Simulation summary

TaPt<sub>4</sub>Zn<sub>3</sub> in #123; DFT (r2SCAN); electrons per atom (filled shells, Ta 5d) 4.0; band centre from the Fermi level (filled shells, Ta 5d) -2.99 eV; electrons per atom (filled shells, Pt 5d) 9.2; band centre from the Fermi level (filled shells, Pt 5d) -3.76 eV; electrons per atom (filled shells, Zn 3d) 10; band centre from the Fermi level (filled shells, Zn 3d) -7.51 eV
K<sub>5</sub>AgO<sub>2</sub>Te in #123; GW (G0W0@HSE06); computed band gap 3.14 eV
SnSi5C6 in C222; DFT (r2SCAN) (remark: without LO-TO splitting); top optical phonon 854 cm⁻¹
Ga<sub>2</sub>AlAs<sub>3</sub> in #36, Cmc21 chemical order, 56% hetero-pairs; GFN1-xTB (tight binding); volume 23.2 Å³ per atom
TaRu2Te6 in C2/m; r2SCAN+rVV10; electrons per atom (filled shells, Ru 4d) 7.4; band centre from the Fermi level (filled shells, Ru 4d) -2.70 eV; electrons per atom (filled shells, Ta 5d) 4.1; band centre from the Fermi level (filled shells, Ta 5d) -2.95 eV; electrons per atom (filled shells, Te 5s) 1.8; band centre from the Fermi level (filled shells, Te 5s) -11.75 eV
MgW<sub>4</sub>O<sub>12</sub> in #1; r2SCAN+U; electron density of states mass 3.1 m_e; effective density of conduction states at 300 K 1.4e+20 per cm³; distance to the next conduction band of its spin 0.15 eV; hole mass 1.3 m_e; hole density of states mass 2.9 m_e; effective density of valence states at 300 K 1.3e+20 per cm³
TiSi<sub>2</sub> (111) (Fddd) on In (101) (I4/mmm); r2SCAN+rVV10; work of separation 1.19 J/m²; shortest distance across 2.67 Å; contact potential 0.574 eV
KOsOCl4 in C2/m; r2SCAN+rVV10 shifted to the HSE06 gap; computed onset above band gap 0.01 eV; onset of direct absorption at 10 per μm 2.24 eV; efficiency of an ideal solar cell 0.5 μm thick by direct absorption 27.5 %